{"formula": "B2 CoHf", "sg": "Pm3̄m", "xc": "r²SCAN", "TDDFT absorption depth at 30.4 nm [nm]": 7.8, "TDDFT absorption depth at 58.4 nm [nm]": 15.3, "30.4 nm reflectivity calculated with time-dependent DFT [%]": 2.7, "58.4 nm reflectivity calculated with time-dependent DFT [%]": 7.6}